First-principles data

## Bi₂NiPdO₆ (P2₁/c, No. 14)
r²SCAN+U results
antiferromagnetic transition temperature: 32 K
molecular-field ordering temperature: 40 K
Curie–Weiss temperature: -25 K
bandwidth of the spin-wave dispersion: 12 meV
spin-wave velocity along the fastest direction: 6.4 km/s
smallest spin wave velocity: 5.1 km/s

## K₄Mn₃F₁₀ (I4/mmm, No. 139)
r²SCAN+U results
antiferromagnetic transition temperature: 65 K
molecular-field ordering temperature: 113 K
Curie–Weiss temperature: -120 K
bandwidth of the spin-wave dispersion: 12 meV
spin-wave velocity along the fastest direction: 4.5 km/s

## K₂MnCrCl₆ (I4/m, No. 87)
r²SCAN+U+rVV10 results
antiferromagnetic transition temperature: 74 K
molecular-field ordering temperature: 104 K
Curie–Weiss temperature: 18 K
bandwidth of the spin-wave dispersion: 19 meV
spin-wave velocity along the fastest direction: 3.8 km/s
smallest spin wave velocity: 3.0 km/s

## Ni₂GeF₈ (C2/m, No. 12)
r²SCAN+U results
antiferromagnetic transition temperature: 18 K
molecular-field ordering temperature: 64 K
Curie–Weiss temperature: -59 K

## MnBrF (P2₁/m, No. 11)
r²SCAN+U+rVV10 results
antiferromagnetic transition temperature: 14 K
molecular-field ordering temperature: 55 K
Curie–Weiss temperature: -36 K

## ScVAl (Imma, No. 74)
r2SCAN results
antiferromagnetic transition temperature: 1280 K
molecular-field ordering temperature: 1740 K
Curie–Weiss temperature: -399 K
bandwidth of the spin-wave dispersion: 467 meV
spin-wave velocity along the fastest direction: 97 km/s

## Sc₂IrO₆ (P4₂/mnm, No. 136)
r2SCAN results
antiferromagnetic transition temperature: 64 K
molecular-field ordering temperature: 167 K
Curie–Weiss temperature: -270 K

## MnWO4 (Cmcm)
r²SCAN+U results
antiferromagnetic transition temperature: 13 K
molecular-field ordering temperature: 22 K
Curie–Weiss temperature: -26 K
bandwidth of the spin-wave dispersion: 2.2 meV
spin-wave velocity along the fastest direction: 0.90 km/s
smallest spin wave velocity: 0.55 km/s
expt.: MnWO4 (P2/c): Curie-Weiss temperature = -72 K (magnetic susceptibility); MnWO4 (monoclinic, P2/c): Néel temperature = 14.4 K

## Ni₆OF₁₁ (Cm, No. 8)
r²SCAN+U results
antiferromagnetic transition temperature: 54 K
molecular-field ordering temperature: 225 K
Curie–Weiss temperature: 35 K
bandwidth of the spin-wave dispersion: 76 meV
spin-wave velocity along the fastest direction: 4.8 km/s
smallest spin wave velocity: 1.6 km/s

## Rb4CaMn3F12 (Im-3m)
r²SCAN+U results
antiferromagnetic transition temperature: 43 K
molecular-field ordering temperature: 69 K
Curie–Weiss temperature: -71 K
bandwidth of the spin-wave dispersion: 7.1 meV
spin-wave velocity along the fastest direction: 2.7 km/s

## YFe₂SiB (I4mm, No. 107)
r2SCAN results
antiferromagnetic transition temperature: 329 K
molecular-field ordering temperature: 403 K
bandwidth of the spin-wave dispersion: 244 meV

## RhF4 (P21/c)
r²SCAN+rVV10 results
antiferromagnetic transition temperature: 15 K
molecular-field ordering temperature: 20 K
Curie–Weiss temperature: 7.5 K
bandwidth of the spin-wave dispersion: 15 meV
spin-wave velocity along the fastest direction: 2.9 km/s
smallest spin wave velocity: 2.0 km/s